{"formula": "As4Te4", "sg": "P2_1/c", "case": "(010)-oriented surface", "xc": "r²SCAN+rVV10", "surface formation energy [J/m2]": 0.2}
{"formula": "Ge11CN16", "sg": "Pm", "case": "(100) surface", "xc": "r²SCAN", "surface formation energy [J/m2]": 1.2}
{"formula": "Ba2NdAlO5", "sg": "P21", "case": "(10-1) surface", "xc": "r²SCAN+rVV10", "surface formation energy [J/m2]": 1.0}
{"formula": "NiLi2O3", "sg": "C2/m", "case": "(10-1)-oriented surface, no spin", "xc": "r²SCAN+U", "surface formation energy [J/m2]": 1.2}
{"formula": "ZnAg2SiTe4", "sg": "I-4", "case": "(001)-oriented surface", "xc": "r²SCAN", "remark": "may be polar", "surface formation energy [J/m2]": 0.4}
{"formula": "Ta2Te3", "sg": "C2/m", "case": "(20-1)-oriented surface, outermost layer Te, subsurface Te and Te", "xc": "r²SCAN+rVV10", "surface formation energy [J/m2]": 0.2}
{"formula": "GaPdAgO4", "sg": "Imma", "case": "(110)-oriented surface, outermost layer a half-occupied layer of Ag, subsurface 2 O", "xc": "r²SCAN", "surface formation energy [J/m2]": 1.1}
{"formula": "CoYC2", "sg": "Amm2", "case": "(211)-oriented surface, no spin", "xc": "r²SCAN", "surface formation energy [J/m2]": 1.9}